Crystal, Space group, Method, Remark, Result
SrEuAuBi, F4̄3m, r2SCAN+rVV10, -, cell volume V 478.6 Å³; number of formula units Z 4
MoSi3C4, Cm, PBEsol, -, cell volume V (Z = 2) 175.9 Å³
Hf₃Si₃N₈, P6̄, PBE, -, cell volume V (14 atoms) 193.0 Å³
MgZn₃O₄, I4̄2m, rigid-ion Morse (force field), -, cell volume V 188.3 Å³; number of formula units Z 2; volume per atom 11.77 Å³
Mg₃ZnS₃Se, P3m1, r²SCAN, -, cell volume V (8 atoms) 182.0 Å³; volume per atom 22.75 Å³
Cu₂HgSiS₃Se, Cm, r2SCAN+D3(BJ), -, cell volume V 314.3 Å³; number of atoms in the cell 16
Zr₂CI₂, P3̄m1, r2SCAN+rVV10, -, cell volume V 114.6 Å³; number of atoms in the cell 5
SrCaAu2Zn, Imm2, r²SCAN, -, cell volume V 245.0 Å³; number of formula units Z 2
SrCa₅Mn₄Ga₂O₁₆, Pm, r2SCAN+U, -, cell volume V (28 atoms) 327.3 Å³
TiAg, C2/m, EAM (force field), -, cell volume V 141.8 Å³; number of atoms in the cell 8
TiMnAlGa, I4/mmm, r²SCAN, doubtful, cell volume V (Z = 4) 237.9 Å³; volume per atom 14.87 Å³
RbSr₂AtO₆, R3̄, r²SCAN, -, cell volume V (hexagonal axes) 531.3 Å³; number of formula units Z 3
SnPb2HgSeTe3, Pm, LDA, -, cell volume V 236.1 Å³; number of atoms in the cell 8; volume per atom 29.51 Å³
Ba₄AsTe₂Br, I4/mmm, r2SCAN+rVV10, -, cell volume V (16 atoms) 653.0 Å³
Ru7In3, C2/m, r²SCAN, -, cell volume V 308.8 Å³; number of atoms in the cell 20
zinc-blende GaP, F-43m, r²SCAN, -, cell volume V (8 atoms) 164.5 Å³